DFT results

formula  space group  theory  remark  result
orthorhombic CaGaSi  Imma  PET-OMAD-S (machine-learned potential)  -  unit-cell volume 225.5 Å³; number of atoms in the cell 12
rhombohedral Mg4Au3Cu  R-3m  MACE-MPA-0 (machine-learned potential)  -  unit-cell volume (hexagonal axes, Z = 3) 418.7 Å³
Pb2CoHgO4  P4/mmm  rVV10  -  unit-cell volume (Z = 1) 136.7 Å³; volume per atom 17.09 Å³
triclinic Li2Bi2SiTe5  P1  r²SCAN+D4  -  unit-cell volume (10 atoms) 293.3 Å³
B2 RuTa  -  GGA-PBE  -  unit-cell volume 31.98 Å³; number of formula units Z 1
Ni3Sn2Sb2  Cm  r²SCAN+rVV10  -  unit-cell volume 250.0 Å³; number of atoms in the cell 14; volume per atom 17.86 Å³
orthorhombic LaNiC2  Amm2  GGA-PBEsol  -  unit-cell volume (8 atoms) 107.9 Å³
trigonal PtSe2  P-3m1  GGA-PBE  it relaxed far from the starting structure  unit-cell volume 79.59 Å³; number of atoms in the cell 3; volume per atom 26.53 Å³